Computed values

IrMo on amorphous HfSiO4 was studied in r2SCAN (remark: a learned potential made the glass; this method failed a lab check: effective work function on HfO₂), where its effective metal work function equals 4.467 eV. the interface between Ti₃Hf and a-ZrO₂ was studied in r2SCAN (remark: a learned potential made the glass; this method failed a lab check: effective work function on HfO₂), where its effective metal work function equals 3.732 eV. Within r2SCAN, the interface between crystalline Ta₃Ni and a-ZrO₂, with 2 O/nm² at the interface (remark: a learned potential made the glass; this method failed its lab check) is found to have an effective metal work function of 3.708 eV. Within r2SCAN, crystalline Pt3Nb on amorphous ZrO2 with 7 O/nm² between them (remark: a learned potential made the glass; this method failed its lab check) is found to have an effective metal work function of 5.176 eV. Within r2SCAN, the interface between Ta₃W and a-HfO₂ (remark: a learned potential made the glass; this method failed a lab check: effective work function on HfO₂) is found to have an effective metal work function of 3.731 eV. Within r2SCAN, the interface between BeSb and a-HfSiO₄ (remark: a learned potential made the glass; this method failed a lab check: effective work function on HfO₂) is found to have an effective metal work function of 4.105 eV. Within r2SCAN, the interface between Al₃Ag and a-Al₂O₃ (remark: a learned potential made the glass; this method failed a lab check: effective work function on HfO₂) is found to have an effective metal work function of 3.782 eV. NbZr on amorphous ZrO2 was studied in r2SCAN (remark: a learned potential made the glass; this method failed a lab check: effective work function on HfO₂), where its effective metal work function equals 3.77 eV. Within r2SCAN, the interface between crystalline Ti₃ZrN₄ and a-HfSiO₄, with 2 O/nm² at the interface (remark: a learned potential made the glass; this method failed its lab check) is found to have an effective metal work function of 4.493 eV. the interface between Mo₃Ti and a-ZrO₂ was studied in r2SCAN (remark: a learned potential made the glass; this method failed a lab check: effective work function on HfO₂), where its effective metal work function equals 3.990 eV. Within r2SCAN, the interface between ScSi and a-Al₂O₃ (remark: a learned potential made the glass; this method failed a lab check: effective work function on HfO₂) is found to have an effective metal work function of 3.53 eV. Within r2SCAN, the interface between W₃Tc and a-ZrO₂ (remark: a learned potential made the glass; this method failed a lab check: effective work function on HfO₂) is found to have an effective metal work function of 4.06 eV. the interface between crystalline MgTa and a-Al₂O₃ was studied in r2SCAN (remark: a learned potential made the glass; this method failed its lab check), where its effective metal work function equals 3.623 eV. the interface between NbW and a-SiO₂ was studied in r2SCAN (remark: a learned potential made the glass), where its effective metal work function equals 3.80 eV, its Φm,vac (separated metal slab) equals 3.72 eV and its unrelaxed work of separation equals 2.21 J/m2. crystalline Ti3AlN4 on amorphous HfO2 with 7 O/nm² between them was studied in r2SCAN (remark: a learned potential made the glass; this method failed its lab check), where its effective metal work function equals 5.347 eV. the interface between crystalline Ta₃Zr and a-ZrO₂ was studied in r2SCAN (remark: a learned potential made the glass; this method failed its lab check), where its effective metal work function equals 3.782 eV. Within r2SCAN, the interface between PtY and a-Al₂O₃ (remark: a learned potential made the glass; this method failed a lab check: effective work function on HfO₂) is found to have an effective metal work function of 3.44 eV. the interface between Ru₃Nb and a-Al₂O₃ was studied in r2SCAN (remark: a learned potential made the glass; this method failed a lab check: effective work function on HfO₂), where its effective metal work function equals 4.350 eV. crystalline CuRe on amorphous Al2O3 with 2 O/nm² between them was studied in r2SCAN (remark: a learned potential made the glass; this method failed its lab check), where its effective metal work function equals 4.734 eV. the interface between crystalline Ru₃Al and a-Al₂O₃, with 7 O/nm² at the interface was studied in r2SCAN (remark: a learned potential made the glass; this method failed its lab check), where its effective metal work function equals 5.243 eV.